Calculated properties

Compound	Space group	Theory	Volume of the unit cell (Z = 2) [Å³]	Volume per atom [Å³]
magnesium manganese mercury telluride (MgMn₃Hg₂Te₆)	C2, monoclinic	PET-OMat-S (machine-learned potential)	811.6	33.82